Computed values

DFT (r2SCAN) run on LaFe₈Si₅ (No. 140) finished: shortest Fe–Si distance = 2.40 Å, shortest La–Si distance = 3.29 Å
r²SCAN+rVV10 run on ZnC₄N₂S₄O₈F₁₂ (No. 14) finished: shortest C–F distance = 1.32 Å, shortest S–O distance = 1.42 Å, shortest N–S distance = 1.54 Å, shortest Zn–O distance = 2.03 Å
r²SCAN+rVV10 run on Cs₄La₃PuTe₈ (No. 166) finished: shortest Pu–Te distance = 3.19 Å, shortest La–Te distance = 3.24 Å, shortest Cs–Te distance = 3.80 Å
DFT (r2SCAN) run on SrRhPdP2 (I-4m2) finished: distance between nearest phosphorus atoms = 2.26 Å, shortest Pd–P distance = 2.47 Å, shortest Rh–P distance = 2.47 Å, shortest Sr–P distance = 3.16 Å
DFT (r2SCAN) run on Hf₂V₃P₂ (No. 12) finished: shortest V–P distance = 2.40 Å, shortest Hf–P distance = 2.66 Å
DFT (r2SCAN) run on Ag₄P₂S₇ (No. 15) finished: shortest P–S distance = 2.01 Å, shortest Ag–S distance = 2.54 Å
r²SCAN+rVV10 run on Ba₄U₃S₁₀ (No. 139) finished: shortest U–S distance = 2.62 Å, shortest Ba–S distance = 3.05 Å
DFT (r2SCAN) run on Dy₃CuSiSe₇ (No. 173) finished: shortest Si–Se distance = 2.25 Å, shortest Cu–Se distance = 2.34 Å, shortest Dy–Se distance = 2.86 Å